Simulation summary

SevenNet-0 (machine-learned potential) run on CuCd₂GaTe₄ (#121) finished: cell volume = 511.9 Å³, number of atoms in the cell = 16
PET-MAD-S 1.6 (machine-learned potential) run on In2Al5AsSb6 (Cm) finished: cell volume = 836.5 Å³, number of formula units Z = 2